Crystal  Symmetry  System  measured  Functional  Remark  Result
Si₃Ge₂Sn  I-4m2, tetragonal  uniaxial [001] strain of -2.4%  -  PBEsol on HSE06 bands+SOC  doubtful  μn (directional avg., T = 300 K) 771.3 cm²/Vs; μn (∥ stress, 300 K) 116.5 cm²/Vs; electron mobility μe at 300 K averaged over directions normal to the stress axis 1099 cm²/Vs
orthorhombic SiS2  Ibam  -  -  PBEsol on HSE06 bands+SOC  -  μn (directional avg., T = 300 K) 80.31 cm²/Vs; orientation-averaged mobility of holes at 300 K 26.20 cm²/Vs
indium monosulfide (InS)  R-3m, rhombohedral  (0001)-plane biaxial strain: -2%  unstrained InS (orthorhombic, Pnnm): electron mobility = 50 cm²/(V s)  PBEsol on HSE06 bands+SOC  -  μn (directional avg., T = 300 K) 555.3 cm²/Vs; average electron mobility in the strained plane at 300 K 491.5 cm²/Vs; electron mobility μe normal to the strain plane at 300 K 683.1 cm²/Vs; orientation-averaged mobility of holes at 300 K 53.79 cm²/Vs; mean in-plane hole mobility at 300 K (plane of strain) 12.82 cm²/Vs; hole mobility perpendicular to the strained plane at 300 K 135.7 cm²/Vs